Within DFT-PBEsol, Li2BaSrCl6 [No. 123] is found to have a unit cell volume of 215.5 Å³, a number of formula units Z of 1 and a volume per atom of 21.55 Å³.
PtTe [R-3m] was studied in DFT (LDA), where its unit cell volume (hexagonal axes) equals 267.2 Å³ and its number of atoms in the cell equals 12.
cubic thallium manganese chloride was studied in revPBE, where its unit cell volume equals 135.2 Å³ and its number of formula units Z equals 1.
In6WO12 [No. 148] was studied in hybrid DFT (HSE06), where its unit cell volume (hexagonal axes) equals 699.4 Å³ and its number of formula units Z equals 3.